Simulation summary

- Hf₂RuPdSb₂ (I-42d), at T = 600 K: DFT-r2SCAN κ_ph ∥ a 6.0 W/m-K, b-axis lattice thermal conductivity 6.0 W/m-K, c-axis lattice thermal conductivity 6.0 W/m-K
- LaY7O12 (I212121), at 300 K: DFT-r2SCAN κ_ph ∥ a 9.0 W/m-K, b-axis lattice thermal conductivity 8.3 W/m-K, c-axis lattice thermal conductivity 8.7 W/m-K
- Hg3BeS4 (I-42m), at 300 K: DFT-r2SCAN phonon thermal conductivity 0.61 W/m-K, isotopically pure κ_ph 0.61 W/m-K, polycrystalline lattice thermal conductivity (100 nm grain size) 0.52 W/m-K, lattice heat diffusivity 0.37 mm²/s, volumetric heat capacity at constant volume 1.66 MJ/(m³ K), anharmonic linewidth/frequency (heat-capacity-weighted, %) 7.8
- GaAl₃Sb₄ (P-43m), at T = 600 K: r²SCAN+rVV10 phonon thermal conductivity 17 W/m-K, isotopically pure κ_ph 18 W/m-K, polycrystalline lattice thermal conductivity (100 nm grain size) 6.3 W/m-K, lattice heat diffusivity 12 mm²/s, volumetric heat capacity at constant volume 1.40 MJ/(m³ K), anharmonic linewidth/frequency (heat-capacity-weighted, %) 0.97